Calculated properties

Crystal, Symmetry, System, Theory, Remark, Result
VFe2Pt3(110), No. 123, thickness t = 7.6 Å, PBEsol, doubtful, density of states within about 0.2 eV of the Fermi level 1.043 states/eV per atom; spin polarisation near the Fermi level -25.99 %; largest spin moment on one atom 3.082 μB
FeCo5Pd, No. 160, -, r2SCAN, -, density of states within about 0.2 eV of the Fermi level 0.863 states/eV per atom; spin polarisation near the Fermi level -69.15 %; largest spin moment on one atom 2.760 μB
BaMgAg2Ga, No. 44, -, r2SCAN, -, density of states within about 0.2 eV of the Fermi level 0.555 states/eV per atom
Nb2WS5Se, No. 8, "2D sheet, 1 monolayer", rVV10, -, density of states within about 0.2 eV of the Fermi level 0.697 states/eV per atom
Cd2La3In, No. 123, -, BEEF-vdW, "doubtful: the average over energy may be far from the value at the Fermi level itself, and can even change the other way", density of states within about 0.2 eV of the Fermi level 1.339 states/eV per atom
Hf2FeIr3, No. 65, uniaxially strained by +1.5% along [001], LDA, -, density of states within about 0.2 eV of the Fermi level 0.824 states/eV per atom; spin polarisation near the Fermi level -32.26 %; largest spin moment on one atom 1.605 μB
HfZrMo2, No. 225, constrained to the HfTaMo2 lattice, SCAN, "doubtful: the average over energy may be far from the value at the Fermi level itself, and can even change the other way", density of states within about 0.2 eV of the Fermi level 1.479 states/eV per atom
HfAgZn, -, "(10-10)-oriented slab, around 13 Å in thickness, indices relative to the ordered structure's axes", HSE06, -, density of states within about 0.2 eV of the Fermi level 0.626 states/eV per atom
USbS(100), No. 129, thickness t = 4.0 Å, PBEsol+SOC, -, "density of states within about 0.2 eV of the Fermi level 1.684 states/eV per atom; largest spin moment on one atom 2.181 μB; largest orbital moment on one atom, in size 2.690 μB"
CaYSn2, No. 38, -, PBEsol, -, "density of states within about 0.2 eV of the Fermi level 0.628 states/eV per atom; mean Fermi velocity 3.837 10⁵ m/s; shear modulus (Hill average) 31.16 GPa; Young's modulus (Hill average) 78.95 GPa; Drude plasma energy (mean over directions) 3.271 eV; resistivity times mean free path, ρλ (mean over directions) 19.88 10⁻¹⁶ Ω m²"
La4Lu, No. 166, 2 GPa, optB88-vdW, -, density of states within about 0.2 eV of the Fermi level 1.498 states/eV per atom
TiZrGe, No. 129, -, MS0, "doubtful: the average over energy may be far from the value at the Fermi level itself, and can even change the other way", density of states within about 0.2 eV of the Fermi level 0.759 states/eV per atom
YZrAl6, P-6m2, -, r2SCAN, -, density of states within about 0.2 eV of the Fermi level 0.188 states/eV per atom
NbTiC2, No. 123, -, PBEsol, -, "density of states within about 0.2 eV of the Fermi level 0.317 states/eV per atom; mean Fermi velocity 6.314 10⁵ m/s; Drude plasma energy (mean over directions) 5.944 eV; Drude plasma energy (in the basal plane) 5.891 eV; Drude plasma energy (along c) 6.050 eV; resistivity times mean free path, ρλ (mean over directions) 9.519 10⁻¹⁶ Ω m²"
Ti2V3, No. 69, -, PBEsol, -, density of states within about 0.2 eV of the Fermi level 1.699 states/eV per atom
A15 Nb3Ge, No. 223, +3% axial strain along [001] at fixed cross-section, WC, -, "density of states within about 0.2 eV of the Fermi level 1.292 states/eV per atom; uniaxial stress, positive in tension 7.590 GPa"
V2CuC, No. 166, -, HISS, -, density of states within about 0.2 eV of the Fermi level 0.580 states/eV per atom; mean Fermi velocity 3.799 10⁵ m/s
Zr2TaS5Te, No. 8, "(001) biaxial strain, ε = +0.5%", rVV10, -, "density of states within about 0.2 eV of the Fermi level 0.465 states/eV per atom; energy relative to the unstrained cell 0.478 meV/atom; mean in-plane stress, positive in tension 0.621 GPa"
ZnSc2Au, No. 225, -, HSE06, -, density of states within about 0.2 eV of the Fermi level 0.463 states/eV per atom; mean Fermi velocity 6.470 10⁵ m/s
L12 Cu3Al, -, -, OFR2, -, density of states within about 0.2 eV of the Fermi level 0.297 states/eV per atom; mean Fermi velocity 10.56 10⁵ m/s
PtNi5Al6, Cmmm, "(010) surface, 6.2 Å film", r2SCAN, -, density of states within about 0.2 eV of the Fermi level 0.422 states/eV per atom
Mo4Cr, I4/m, -, PBEsol, -, density of states within about 0.2 eV of the Fermi level 0.686 states/eV per atom; shear modulus (Hill average) 121.3 GPa; Young's modulus (Hill average) 317.4 GPa; elastic constant C11 451.1 GPa; elastic constant C12 212.7 GPa; elastic constant C13 167.0 GPa
Pd2Au2Ag3, C2/m, -, r²SCAN+SOC, -, density of states within about 0.2 eV of the Fermi level 0.294 states/eV per atom
C54 TiGe2, No. 70, "(010) biaxial strain, ε = +1%", r2SCAN, -, "density of states within about 0.2 eV of the Fermi level 0.344 states/eV per atom; energy relative to the unstrained cell 3.528 meV/atom; mean in-plane stress, positive in tension 3.426 GPa"
RhPt3(100), No. 139, thickness t = 3.9 Å, PBEsol, doubtful, density of states within about 0.2 eV of the Fermi level 1.436 states/eV per atom
La2NiN2, No. 139, -, LDA, -, density of states within about 0.2 eV of the Fermi level 0.269 states/eV per atom
Hf2CoAl4, No. 8, -, HSE12s, -, density of states within about 0.2 eV of the Fermi level 0.359 states/eV per atom
SrCuO2, Cmcm, -1.2% uniaxial strain along [001], PBEsol, -, "density of states within about 0.2 eV of the Fermi level 0.171 states/eV per atom; energy relative to the unstrained cell 1.330 meV/atom; uniaxial stress, positive in tension -2.329 GPa"
FeCoNi4, C2/m, on the lattice of FePdNi4, PBEsol, -, density of states within about 0.2 eV of the Fermi level 0.991 states/eV per atom; spin polarisation near the Fermi level -65.96 %; largest spin moment on one atom 2.775 μB
ScIrCoGa, No. 216, -, LAK, -, density of states within about 0.2 eV of the Fermi level 0.237 states/eV per atom; mean Fermi velocity 2.733 10⁵ m/s
HfZrAg2(110), No. 99, thickness t = 7.3 Å, HSE06, -, density of states within about 0.2 eV of the Fermi level 0.631 states/eV per atom
CaScTaAu2, No. 119, -, rSCAN, -, density of states within about 0.2 eV of the Fermi level 1.052 states/eV per atom